Computed values

Hf₃TiC₂O₂ (space group P3̄m1) by SevenNet-l3i5 (machine-learned potential) => cell volume (16 atoms) 195.6 Å³, volume per atom 12.22 Å³
TiSnS₄ (space group P3̄m1) by PBE+D3(BJ) => cell volume (Z = 1) 122.9 Å³
CaMgAg (space group Cmcm) by r2SCAN => cell volume (12 atoms) 299.4 Å³
Mg2CoRhSi (space group Pmc21) by MACE-MPA-0 (machine-learned potential) => cell volume 151.3 Å³, number of atoms in the cell 10
AgAuNiSn (space group P3m1) by LDA (remark: doubtful: it relaxed to a cell whose proportions differ from the given one's by over 8%) => cell volume 66.41 Å³, number of atoms in the cell 4, volume per atom 16.60 Å³
PtCo₂Cu₃ (space group Pm) by r2SCAN => cell volume (6 atoms) 73.19 Å³
KZnBi2 (space group I4/mmm) by r²SCAN+rVV10 => cell volume (16 atoms) 518.4 Å³
AlSiGeTaO₈ (space group I4̄m2) by r2SCAN => cell volume (Z = 2) 241.4 Å³
Zr2Ge3 (space group Pmmn) by r2SCAN => cell volume (20 atoms) 372.4 Å³
IrSbS (space group Pmn2₁) by PET-OMat-S (machine-learned potential) => cell volume 118.2 Å³, number of formula units Z 2, volume per atom 19.70 Å³
W₂B (ditungsten boride) (space group I4/mcm) by PBEsol => cell volume 145.6 Å³, number of formula units Z 4
Sc₅Bi₄Se (space group I4/mmm) by r²SCAN+rVV10 => cell volume (Z = 2) 510.0 Å³
Ca₂MgO₃ (space group Immm) by r²SCAN+D4 => cell volume 147.2 Å³, number of atoms in the cell 12
AgSbSe2 (space group P3m1) by PET-OMat-S+D3(BJ) (machine-learned potential) => cell volume (4 atoms) 118.1 Å³
Hg₂Ga₂Se₃Te (space group P3m1) by LDA => cell volume 196.7 Å³, number of atoms in the cell 8, volume per atom 24.59 Å³
AgAlSiTeSe₃ (space group P1) by HSE06 => cell volume (Z = 1) 185.4 Å³, volume per atom 26.48 Å³
NaMg₄P₃ (space group R3̄m) by r2SCAN => cell volume (hexagonal axes, 24 atoms) 513.4 Å³, volume per atom 21.39 Å³
MnSc2O4 (space group Imma) by r2SCAN => cell volume (Z = 4) 342.7 Å³, volume per atom 12.24 Å³
PtIn₂ (space group Fm3̄m) by PBEsol => cell volume (12 atoms) 257.2 Å³, volume per atom 21.44 Å³
diamond-cubic Ge (space group Fd-3m) by PET-OMAD-S (machine-learned potential) => cell volume 182.4 Å³, number of atoms in the cell 8
SrPdO₃ (space group P6₃mc) by PBEsol => cell volume (Z = 2) 137.2 Å³
VNiGe (space group Pnma) by r2SCAN => cell volume 158.0 Å³, number of atoms in the cell 12
NdSF (space group P4/nmm) by SevenNet-l3i5 (machine-learned potential) => cell volume (6 atoms) 109.2 Å³, volume per atom 18.20 Å³
FePtPdNi (space group Pmmm) by LDA => cell volume 50.74 Å³, number of atoms in the cell 4, volume per atom 12.69 Å³
Ni₃Si (trinickel silicide) (space group Pm3̄m) by LAK => cell volume 43.25 Å³, number of formula units Z 1
TiZrTaV (space group Pmm2) by PBE => cell volume (Z = 1) 71.40 Å³
Ti10O9 (space group C2/m) by r2SCAN => cell volume 400.1 Å³, number of atoms in the cell 38, volume per atom 10.53 Å³
Sc₃Hf₂ZrIr₆ (space group Cmmm) by BEEF-vdW => cell volume (24 atoms) 418.1 Å³
alpha-lead(II) oxide (space group P4/nmm) by optB88-vdW => cell volume (Z = 2) 88.42 Å³
La2AlZn (space group Cmmm) by r2SCAN => cell volume 216.7 Å³, number of formula units Z 2
monoclinic HfO2 (space group P21/c) by r2SCAN => cell volume 138.4 Å³, number of atoms in the cell 12
K₂PtBr₆ (potassium hexabromoplatinate) (space group P4/mnc) by PBEsol => cell volume 533.4 Å³, number of formula units Z 2